DFT results

Q: What does r²SCAN give for Mg4Ag15Al (P4/mmm)?
A: The Im ε_inter at ħω = 0.5 eV is 41, the Im ε_inter at ħω = 0.75 eV is 14, the Im ε_inter at ħω = 1 eV is 5.2, the Im ε_inter at ħω = 1.25 eV is 3.1, the Im ε_inter at ħω = 1.5 eV is 1.7 and the Im ε_inter at ħω = 2 eV is 0.91.

Task: estimate the r²SCAN result for BaRhCu (P-6m2).
Answer: B0 63 GPa

Q: What does r²SCAN give for the 119Sn Mössbauer spectrum of DyCuSn (P63/mmc)?
A: The tin isomer shift referenced to SnO2 or CaSnO3 is 1.64 mm/s, the Sn quadrupole splitting is -0.27 mm/s, the Vzz(Sn) is 3.23 ×10²¹ V/m² and the Sn-site field-gradient asymmetry parameter is 0.00.

Q: What does MEAM (force field) give for VPd3 (Pm-3m) (+0.5% biaxial strain in the (001) plane)?
A: The strain energy per atom is 0.403 meV/atom and the average of the two in-plane principal stresses (tension taken as positive) is 0.880 GPa.

Q: What does WC give for YNi3Cu2 (P6/mmm) (+1.5% biaxial strain in the (0001) plane)?
A: The mean density of states in a window of roughly ±0.2 eV centred on EF is 0.717 states/eV per atom, the strain energy per atom is 4.458 meV/atom and the average of the two in-plane principal stresses (tension taken as positive) is 3.969 GPa.

Q: What does PBEsol give for lead substituting for bismuth in Sc5SnBi4 (I4/m) (1 out of 12)?
A: The energy of substitution is 1.03 eV.

Task: estimate the r²SCAN result for W2Rh9Cu (P4/mmm).
Answer: L* (CIELAB colour) 87, CIELAB a* -2, color parameter b* 1 and CIELAB chroma C* 2

Task: estimate the r²SCAN result for Y2RuAl4Ge2 (I4/mmm).
Answer: B0 94 GPa

Q: What does r²SCAN give for DyRu2P2 (I4/mmm)?
A: The L* (CIELAB colour) is 73, the CIELAB a* is 1, the color parameter b* is 5 and the CIELAB chroma C* is 5.

Q: What does r2SCAN shifted to the HSE06 gap give for CaNbF7 (P21/m)?
A: The long-wavelength refractive index is 1.61, the ion-clamped dielectric constant is 2.60, the optical constant n at 589 nm is 1.63, the long-wavelength refractive-index anisotropy is 0.013, the 589 nm birefringence is 0.014 and the reciprocal dispersive power is 62.

Q: What does r²SCAN give for AgTa(PO4)2 (C2/m)?
A: The minimum P–O interatomic distance is 1.48 Å, the minimum Ta–O interatomic distance is 1.94 Å and the minimum Ag–O interatomic distance is 2.12 Å.

Q: What does r²SCAN give for W2Ga5 (P4/mbm)?
A: The distance between nearest gallium atoms is 2.67 Å and the minimum W–Ga interatomic distance is 2.67 Å.